HfZr2Ni4Bi2Sb2 (I-42m), at 600 K; r²SCAN; a-axis phonon thermal conductivity κ_ph 3.1 W/m·K; lattice thermal conductivity κ_l in the b direction 3.1 W/m·K; phonon thermal conductivity parallel to c 2.7 W/m·K
Cu2FeSiSe4 (I-42m), evaluated at temperature T = 300 K; r²SCAN; a-axis phonon thermal conductivity κ_ph 6.3 W/m·K; lattice thermal conductivity κ_l in the b direction 6.3 W/m·K; phonon thermal conductivity parallel to c 5.6 W/m·K
Mg3WN3 (Cmcm), evaluated at temperature T = 300 K; r²SCAN; a-axis phonon thermal conductivity κ_ph 11 W/m·K; lattice thermal conductivity κ_l in the b direction 12 W/m·K; phonon thermal conductivity parallel to c 11 W/m·K
EuAl2S4 (Cccm), at 600 K; r²SCAN; κ_lat 2.0 W/m·K; lattice thermal conductivity κ_l in the absence of isotopic disorder 2.0 W/m·K; lattice thermal conductivity at a grain size of 100 nm 1.7 W/m·K; thermal diffusivity due to phonons 1.2 mm²/s; volumetric heat capacity at constant volume 1.72 MJ/(m³ K); heat-capacity-weighted mean anharmonic linewidth relative to frequency (%) 3.6
magnesium metasilicate (MgSiO3) (Pbcn), evaluated at temperature T = 600 K; r²SCAN; κ_lat 3.1 W/m·K; lattice thermal conductivity κ_l in the absence of isotopic disorder 3.2 W/m·K; lattice thermal conductivity at a grain size of 100 nm 3.0 W/m·K; thermal diffusivity due to phonons 0.94 mm²/s; volumetric heat capacity at constant volume 3.35 MJ/(m³ K); heat-capacity-weighted mean anharmonic linewidth relative to frequency (%) 3.5
Ag4TiTe4 (I-42m), evaluated at temperature T = 300 K; r2SCAN+rVV10; a-axis phonon thermal conductivity κ_ph 0.70 W/m·K; lattice thermal conductivity κ_l in the b direction 0.70 W/m·K; phonon thermal conductivity parallel to c 0.46 W/m·K
YZnAsO (P4/nmm), at 600 K; r²SCAN; a-axis phonon thermal conductivity κ_ph 3.3 W/m·K; lattice thermal conductivity κ_l in the b direction 3.3 W/m·K; phonon thermal conductivity parallel to c 1.4 W/m·K
CaNiGe2O6 (C2/c), evaluated at temperature T = 600 K; r2SCAN+U; κ_lat 3.1 W/m·K; lattice thermal conductivity κ_l in the absence of isotopic disorder 3.1 W/m·K; lattice thermal conductivity at a grain size of 100 nm 2.7 W/m·K; thermal diffusivity due to phonons 0.96 mm²/s; volumetric heat capacity at constant volume 3.21 MJ/(m³ K); heat-capacity-weighted mean anharmonic linewidth relative to frequency (%) 4.1